Simulation summary

We ran r2SCAN meta-GGA on BaIrN in P42/mmc, tetragonal and found that its nearest neighbours (Ir–N) is 1.89 Å and its nearest neighbours (Ba–N) is 2.88 Å.